Calculations on CdSb4Se7 [P-3m1, no. 164] with r2SCAN+rVV10 yield an E_hull of 20 meV per atom, a cohesive energy of 2.96 eV per atom, a crystal density of 6.03 g cm⁻³ and a formation energy per atom including spin-orbit coupling of -0.334 eV per atom.
With r2SCAN meta-GGA, we obtain for Na10CaSi12 [I-43m, no. 217] an E_hull of 12 meV per atom, a cohesive energy of 3.10 eV per atom and a crystal density of 1.93 g cm⁻³.
Calculations on Sr4ZnN [C2/m, no. 12] with r2SCAN+rVV10 yield an E_hull of 101 meV per atom, a cohesive energy of 2.70 eV per atom and a crystal density of 3.38 g cm⁻³.
Calculations on RbNaPtF6 [P312] with r2SCAN meta-GGA yield an E_hull of 26 meV per atom, a cohesive energy of 3.74 eV per atom, a crystal density of 4.19 g cm⁻³ and a formation energy per atom including spin-orbit coupling of -2.339 eV per atom.
Calculations on ordered Cd0.5Zn0.5S [I-42d, no. 122] with r2SCAN meta-GGA yield an E_hull of 8 meV per atom, a cohesive energy of 3.00 eV per atom and a crystal density of 4.51 g cm⁻³.
With r2SCAN+rVV10, we obtain for Zr6CI12 [R-3, no. 148] an E_hull of 0.0 meV per atom, a cohesive energy of 4.32 eV per atom, a crystal density of 5.60 g cm⁻³ and a formation energy per atom including spin-orbit coupling of -1.096 eV per atom.
Calculations on RbNaSc2Cl8 [R-3, no. 148] with r2SCAN+rVV10 yield an E_hull of 118 meV per atom, a cohesive energy of 4.07 eV per atom and a crystal density of 2.35 g cm⁻³.
Calculations on Pb2GeS4 [P2_1/c, no. 14] with r2SCAN+rVV10 yield an E_hull of 0.0 meV per atom, a cohesive energy of 3.81 eV per atom, a crystal density of 5.72 g cm⁻³ and a formation energy per atom including spin-orbit coupling of -0.516 eV per atom.
With r2SCAN meta-GGA, we obtain for Sr12Zn6Al [Im-3, no. 204] an E_hull of 35 meV per atom, a cohesive energy of 1.91 eV per atom and a crystal density of 3.48 g cm⁻³.
Calculations on CaMnO3 [I4/mcm] with r2SCAN+U yield an E_hull of 27 meV per atom and a crystal density of 4.61 g cm⁻³.
Calculations on KIn2UCl8 [P2/m, no. 10] with r2SCAN+rVV10 yield an E_hull of 151 meV per atom, a cohesive energy of 3.59 eV per atom, a crystal density of 3.41 g cm⁻³ and a formation energy per atom including spin-orbit coupling of -1.702 eV per atom.
With r2SCAN+rVV10, we obtain for Pb5Bi2S8 [P-3m1, no. 164] an E_hull of 16 meV per atom, a cohesive energy of 3.60 eV per atom, a crystal density of 7.24 g cm⁻³ and a formation energy per atom including spin-orbit coupling of -0.464 eV per atom.
Calculations on Na2Pr4O2Cl9 [P2_1/m, no. 11] with r2SCAN meta-GGA (remark: 4f levels left out) yield an E_hull of 34 meV per atom, a crystal density of 3.76 g cm⁻³ and a net magnetic moment excluding 4f moments of 1 μB per formula unit.
With r2SCAN meta-GGA, we obtain for Rb2LiAgF6 [Fm-3m, no. 225] an E_hull of 0.0 meV per atom, a cohesive energy of 3.50 eV per atom and a crystal density of 4.58 g cm⁻³.
Calculations on CoSc7I12 [R-3, no. 148] with r2SCAN+rVV10 yield an E_hull of 0.0 meV per atom, a cohesive energy of 3.86 eV per atom, a crystal density of 4.87 g cm⁻³ and a formation energy per atom including spin-orbit coupling of -1.246 eV per atom.
Calculations on Na3MnSc3Se8 [R-3m, no. 166] with r2SCAN meta-GGA yield an E_hull of 38 meV per atom, a cohesive energy of 4.16 eV per atom and a crystal density of 4.13 g cm⁻³.
With r2SCAN+U, we obtain for Mn2O(PO4) [C2/c] an E_hull of 21 meV per atom and a crystal density of 3.97 g cm⁻³.
With r2SCAN meta-GGA, we obtain for Li4Sm3YSe8 [R-3m, no. 166] an E_hull of 1 meV per atom and a crystal density of 5.19 g cm⁻³.
Measurements on MgO (Fm-3m) find a cohesive energy of 239 kcal/mol. Measurements on MgO (periclase, Fm-3m) find a density of 3.58 g/cm³ (298 K). With r2SCAN meta-GGA, we obtain for h-MgO an E_hull of 62 meV per atom, a cohesive energy of 5.19 eV per atom and a crystal density of 3.04 g cm⁻³.
Calculations on KNaLaNbO5 [P4/nmm, no. 129] with r2SCAN meta-GGA yield an E_hull of 0.0 meV per atom, a cohesive energy of 5.87 eV per atom and a crystal density of 4.47 g cm⁻³.
With r2SCAN+rVV10, we obtain for RbTlS2 [I4/mcm, no. 140] an E_hull of 0.0 meV per atom, a cohesive energy of 3.13 eV per atom, a crystal density of 5.35 g cm⁻³ and a formation energy per atom including spin-orbit coupling of -0.791 eV per atom.
Calculations on Sm3GaO6 [Cmc2_1, no. 36] with r2SCAN meta-GGA (remark: 4f levels left out) yield an E_hull of 0.0 meV per atom and a crystal density of 7.19 g cm⁻³.
Calculations on ZrNb6Cl18 [R-3, no. 148] with r2SCAN+rVV10 yield an E_hull of 0.0 meV per atom, a cohesive energy of 4.54 eV per atom and a crystal density of 3.48 g cm⁻³.
Calculations on KBeAs [P-6m2, no. 187] with r2SCAN meta-GGA yield an E_hull of 26 meV per atom, a cohesive energy of 3.04 eV per atom and a crystal density of 3.01 g cm⁻³.